Computed values

Task: estimate the r²SCAN+rVV10 result for Cs₂OsCl₅F (space group #107).
Answer: total magnetic moment per atom 0.00 μB per atom